| formula | symmetry | method | result |
|---|---|---|---|
| CuZn2Au3Si2Te8 | P2 | HSE06 | cell volume (Z = 1) 633.4 Å³ |
| monoclinic Cs3La2S6Sc | No. 8 | HSE06 | cell volume (24 atoms) 731.2 Å³ |
| tetragonal GaIS | No. 88 | r²SCAN+rVV10 | unit-cell volume 2940 Å³; number of formula units Z 32 |
| LiAuSb | F-43m | PBE | unit cell volume 260.9 Å³; number of atoms in the cell 12 |
| FrLiHgS2 | I-4m2 | r²SCAN+D3(BJ) | cell volume (10 atoms) 260.7 Å³ |
| rhombohedral CGe8Sn | No. 160 | SCAN+rVV10 | volume of the unit cell (hexagonal axes, Z = 3) 646.0 Å³ |
| IrCo2Cu2Al5 | C2/m | PBEsol | unit cell volume 267.1 Å³; number of formula units Z 2 |
| cubic W (tungsten) | No. 229 | EAM (force field) | volume of the unit cell (2 atoms) 30.96 Å³; volume per atom 15.48 Å³ |
| C15 Ir2Nd | - | MACE-MPA-0 (a learned potential that was trained on PBE), at its own relaxed structure and not DFT's | unit-cell volume 456.5 Å³; number of formula units Z 8; volume per atom 19.02 Å³ |
| wurtzite magnesium telluride | No. 186 | PBE | unit cell volume (4 atoms) 137.9 Å³ |
| cubic KNbSn3 | No. 221 | r2SCAN | volume of the conventional unit cell (5 atoms) 159.4 Å³; volume per atom 31.88 Å³ |
| hexagonal BaZrO3 (barium zirconate) | No. 194 | rigid-ion Morse (force field) | volume of the unit cell 466.7 Å³; number of formula units Z 6 |
| Cs2NbSbO6 | P21/m | r2SCAN | unit cell volume (Z = 2) 405.2 Å³ |
| cubic HfIn3N4 | No. 221 | rSCAN | unit-cell volume 101.5 Å³; number of atoms in the cell 8 |
| GeSiS3 | C2/m | r²SCAN+rVV10 | volume of the conventional unit cell (Z = 4) 439.0 Å³; volume per atom 21.95 Å³ |
| cubic calcium stannate | - | PBE | cell volume V 67.24 Å³; number of atoms in the cell 5; volume per atom 13.45 Å³ |
| FeCo6Ni2 | C2/m | PBEsol | volume of the unit cell 188.3 Å³; number of formula units Z 2 |
| tetragonal K4Se4Sn | No. 114 | r²SCAN+rVV10 | unit cell volume 612.5 Å³; number of atoms in the cell 18; volume per atom 34.03 Å³ |
| In4Ga2P3As3 | Pmm2 | HSE06 | unit cell volume (Z = 1) 302.0 Å³ |
| trigonal HgO3Zn2 | No. 156 | PBE | volume of the unit cell 84.58 Å³; number of atoms in the cell 6 |
| tetragonal AlRuTi2 | No. 123 | PBEsol | conventional cell volume 59.60 Å³; number of formula units Z 1; volume per atom 14.90 Å³ |
| triclinic AsBiPb2Sb2Zn2 | No. 1 | SG4 | unit cell volume (Z = 1) 249.7 Å³ |
| monoclinic AuCs4F2H | No. 10 | r²SCAN+rVV10 | cell volume (8 atoms) 256.2 Å³; volume per atom 32.02 Å³ |
| tetragonal Co2RhTa | No. 123 | PBE | unit cell volume (4 atoms) 52.07 Å³ |